C6H3KN2O4 in Cc was studied in r2SCAN+rVV10, where its V_zz(K) equals -3.01 ×10²¹ V/m², its η_Q(K) equals 0.47, its size of the K NMR quadrupolar coupling C_Q equals 4.39 MHz and its highest nuclear quadrupole resonance frequency of potassium equals 2.27 MHz.
Within r²SCAN, TaV2Ge6 in C222 is found to have a V_zz(Ta) of 2.79 ×10²¹ V/m², a η_Q(Ta) of 0.82, a size of the Ta NMR quadrupolar coupling C_Q of 214 MHz, a highest nuclear quadrupole resonance frequency of tantalum of 42.5 MHz, a V_zz(V) of 1.20 ×10²¹ V/m² and a η_Q(V) of 0.51.
Ba2Pd3AuSb4 in P-4m2 was studied in r2SCAN+rVV10, where its V_zz(Ba) equals 1.46 ×10²¹ V/m², its η_Q(Ba) equals 0.85, its size of the Ba NMR quadrupolar coupling C_Q equals 8.31 MHz and its highest nuclear quadrupole resonance frequency of barium equals 4.63 MHz.
Within r²SCAN, ordered Hf0.8Ti0.2C in I4/m is found to have a V_zz(Hf) of 2.12 ×10²¹ V/m², a η_Q(Hf) of 0.05, a size of the Hf NMR quadrupolar coupling C_Q of 173 MHz, a highest nuclear quadrupole resonance frequency of hafnium of 37.0 MHz, a V_zz(Ti) of 1.34 ×10²¹ V/m² and a η_Q(Ti) of 0.00.
Within r²SCAN, InSnY2 in P21/m is found to have a V_zz(In) of -11.9 ×10²¹ V/m², a η_Q(In) of 0.54, a size of the In NMR quadrupolar coupling C_Q of 222 MHz, a highest nuclear quadrupole resonance frequency of indium of 36.1 MHz, a V_zz(Sn) of -8.06 ×10²¹ V/m² and a η_Q(Sn) of 0.17.
O4TaZr in I41md was studied in r²SCAN, where its V_zz(Zr) equals 6.75 ×10²¹ V/m², its η_Q(Zr) equals 0.71, its size of the Zr NMR quadrupolar coupling C_Q equals 28.7 MHz, its highest nuclear quadrupole resonance frequency of zirconium equals 7.97 MHz, its V_zz(Ta) equals 7.55 ×10²¹ V/m² and its η_Q(Ta) equals 0.67.
B4NbY in Immm was studied in r²SCAN, where its V_zz(B) equals 0.42 ×10²¹ V/m², its η_Q(B) equals 0.99, its size of the B NMR quadrupolar coupling C_Q equals 0.417 MHz and its highest nuclear quadrupole resonance frequency of boron equals 0.240 MHz.
Ag7NbS6 in Pc was studied in r²SCAN, where its V_zz(Nb) equals 1.93 ×10²¹ V/m², its η_Q(Nb) equals 0.76, its size of the Nb NMR quadrupolar coupling C_Q equals 14.9 MHz and its highest nuclear quadrupole resonance frequency of niobium equals 2.37 MHz.
Ag4GaZn7 in P-3m1 was studied in r²SCAN, where its V_zz(Ga) equals -3.61 ×10²¹ V/m², its η_Q(Ga) equals 0.00, its size of the Ga NMR quadrupolar coupling C_Q equals 14.9 MHz and its highest nuclear quadrupole resonance frequency of gallium equals 7.46 MHz.
Within r²SCAN, BeCr4S8Zn in F-43m is found to have a V_zz(Zn) of 0.147 ×10²¹ V/m², a η_Q(Zn) of 0.00, a size of the Zn NMR quadrupolar coupling C_Q of 0.434 MHz, a highest nuclear quadrupole resonance frequency of zinc of 0.130 MHz, a V_zz(Be) of 0.017 ×10²¹ V/m² and a η_Q(Be) of 0.00.
Within r2SCAN+rVV10, FHfKSe2 in P21/m is found to have a V_zz(K) of 1.07 ×10²¹ V/m², a η_Q(K) of 0.39, a size of the K NMR quadrupolar coupling C_Q of 1.56 MHz, a highest nuclear quadrupole resonance frequency of potassium of 0.799 MHz, a V_zz(Hf) of -14.7 ×10²¹ V/m² and a η_Q(Hf) of 0.06.
Within r²SCAN, Ag5Ga2Zn2 in P-1 is found to have a V_zz(Zn) of 1.21 ×10²¹ V/m², a η_Q(Zn) of 0.35, a size of the Zn NMR quadrupolar coupling C_Q of 3.56 MHz, a highest nuclear quadrupole resonance frequency of zinc of 1.04 MHz, a V_zz(Ga) of -2.84 ×10²¹ V/m² and a η_Q(Ga) of 0.29.
GaNb5Rh6 in Immm was studied in r²SCAN, where its V_zz(Ga) equals -2.73 ×10²¹ V/m², its η_Q(Ga) equals 0.27, its size of the Ga NMR quadrupolar coupling C_Q equals 11.3 MHz and its highest nuclear quadrupole resonance frequency of gallium equals 5.71 MHz.
Within r2SCAN+rVV10, Ca2Cs2NpS6 in C2/m is found to have a V_zz(Cs) of -12.7 ×10²¹ V/m², a η_Q(Cs) of 0.22, a size of the Cs NMR quadrupolar coupling C_Q of 1.05 MHz, a highest nuclear quadrupole resonance frequency of cesium of 0.225 MHz, a V_zz(Ca) of 1.07 ×10²¹ V/m² and a η_Q(Ca) of 0.12.
CrFeIrO6 in P-31c was studied in r2SCAN+U, where its V_zz(Fe) equals -0.07 ×10²¹ V/m², its η_Q(Fe) equals 0.00, its V_zz(Cr) equals 0.79 ×10²¹ V/m², its η_Q(Cr) equals 0.00, its size of the Cr NMR quadrupolar coupling C_Q equals 2.86 MHz and its highest nuclear quadrupole resonance frequency of chromium equals 1.43 MHz.
MgMo2O5 in Cmcm was studied in r2SCAN+U, where its V_zz(Mg) equals 0.70 ×10²¹ V/m², its η_Q(Mg) equals 0.78, its size of the Mg NMR quadrupolar coupling C_Q equals 3.35 MHz, its highest nuclear quadrupole resonance frequency of magnesium equals 0.917 MHz, its V_zz(Mo) equals -13.7 ×10²¹ V/m² and its η_Q(Mo) equals 0.21.
In2YZn2 in I4/mmm was studied in r²SCAN, where its V_zz(In) equals -7.94 ×10²¹ V/m², its η_Q(In) equals 0.00, its size of the In NMR quadrupolar coupling C_Q equals 148 MHz and its highest nuclear quadrupole resonance frequency of indium equals 24.7 MHz.
Within r²SCAN, H6IrNaTl2 in P-3m1 is found to have a V_zz(H) of 1.15 ×10²¹ V/m², a η_Q(H) of 0.03, a size of the H NMR quadrupolar coupling C_Q of 0.079 MHz and a highest nuclear quadrupole resonance frequency of hydrogen of 0.060 MHz.
Within r²SCAN, NpSi2 in I41/amd is found to have a V_zz(Si) of -2.51 ×10²¹ V/m² and a η_Q(Si) of 0.14.
Ca2InOSr in P4/mmm was studied in r2SCAN+rVV10, where its V_zz(Sr) equals -2.47 ×10²¹ V/m², its η_Q(Sr) equals 0.00, its size of the Sr NMR quadrupolar coupling C_Q equals 18.2 MHz, its highest nuclear quadrupole resonance frequency of strontium equals 3.04 MHz, its V_zz(Ca) equals -3.82 ×10²¹ V/m² and its η_Q(Ca) equals 0.23.
Within r²SCAN, BaPd2Sc in P4/mmm is found to have a V_zz(Ba) of -17.6 ×10²¹ V/m², a η_Q(Ba) of 0.00, a size of the Ba NMR quadrupolar coupling C_Q of 101 MHz, a highest nuclear quadrupole resonance frequency of barium of 50.3 MHz, a V_zz(Sc) of 2.58 ×10²¹ V/m² and a η_Q(Sc) of 0.00.
Ca2Rh5Ga4 in Fmmm was studied in r²SCAN, where its V_zz(Ca) equals -1.68 ×10²¹ V/m², its η_Q(Ca) equals 0.74, its size of the Ca NMR quadrupolar coupling C_Q equals 1.66 MHz, its highest nuclear quadrupole resonance frequency of calcium equals 0.334 MHz, its V_zz(Ga) equals -10.3 ×10²¹ V/m² and its η_Q(Ga) equals 0.72.
BiSnTaO6 in P-31c was studied in r²SCAN, where its V_zz(Bi) equals -3.95 ×10²¹ V/m², its η_Q(Bi) equals 0.00, its size of the Bi NMR quadrupolar coupling C_Q equals 40.3 MHz, its highest nuclear quadrupole resonance frequency of bismuth equals 6.71 MHz, its V_zz(Sn) equals 4.16 ×10²¹ V/m² and its η_Q(Sn) equals 0.00.
AgPt2Sr2 in C2/c was studied in r²SCAN, where its V_zz(Sr) equals 6.11 ×10²¹ V/m², its η_Q(Sr) equals 0.52, its size of the Sr NMR quadrupolar coupling C_Q equals 45.1 MHz, its highest nuclear quadrupole resonance frequency of strontium equals 7.35 MHz, its V_zz(Ag) equals -11.6 ×10²¹ V/m² and its η_Q(Ag) equals 0.24.